Calculations on CaMg6Zr [P-6m2, No. 187] with r2SCAN meta-GGA yield a spectral width of the indefinite-permittivity range of 0.00 eV and a mean ε2 over 800–2500 nm (interband only, no Drude term) of 43. With r2SCAN with spin–orbit coupling, we obtain for n-type carriers in Ag2HgGeSe3S [Cm, No. 8] (remark: The undoped crystal's own electrons and holes change the coefficient by 10 μV/K or more up to 10¹⁸ per cm³ at 600 K and up to 10¹⁹ at 900 K, and the second set's often at heavier doping and lower temperature too. Those values hang on the gap, and on giving electrons and holes the same relaxation time. r2SCAN usually makes a gap too narrow. HSE06 gives these bands a gap of 0.82 eV) a maximum power factor divided by relaxation time at 300 K of 1.2 ×10¹⁰ W/(m K² s), a maximum power factor divided by relaxation time at 600 K of 4.7 ×10¹⁰ W/(m K² s) and a maximum power factor divided by relaxation time at 900 K of 14 ×10¹⁰ W/(m K² s).